DFT results

Formula; Space group; Method; Remark; Result
Mo₂Fe intermetallic; Fmmm, No. 69; DFT-PBEsol; doubtful: the cells may differ in a second way, such as a distortion that only some of them made, so their differences needn't come from the stated change; "volume of the conventional unit cell 162.3 Å³; number of formula units Z 4"
magnesium zinc oxide MgZnO₂; R3̄m, No. 166; hybrid DFT (HSE06); -; "volume of the conventional unit cell (hexagonal axes) 114.1 Å³; number of atoms in the cell 12"
yttrium lutetium oxide YLuO₃; R3c, No. 161; MACE-MPA-0 (machine-learned potential); -; "volume of the conventional unit cell (hexagonal axes) 426.4 Å³; number of atoms in the cell 30"
manganese iron oxide MnFe₃O₅; Cmcm, No. 63; r²SCAN+U; -; "volume of the conventional unit cell 368.6 Å³; number of atoms in the cell 36"
CeLuO3; Pnma; DFT (r2SCAN); -; "volume of the conventional unit cell 288.2 Å³; number of atoms in the cell 20"
Ti₃TaAl₈ intermetallic; Imm2, No. 44; EAM (force field); -; volume of the conventional unit cell (24 atoms) 409.4 Å³
CuZr intermetallic; Pm3̄m, No. 221; DFT-PBE; -; "volume of the conventional unit cell (2 atoms) 35.05 Å³; volume per atom 17.52 Å³"
In₂B₂As₃Sb; Fmm2, No. 42; DFT-PBEsol; -; "volume of the conventional unit cell (Z = 4) 682.2 Å³; volume per atom 21.32 Å³"